First-principles data

At the DFT (PBEsol) level, ZnHgMg2S4 [R3m] (remark: doubtful: two programs disagree under PBEsol) shows a κph ∥ c at room temperature of 1.016 W/m-K.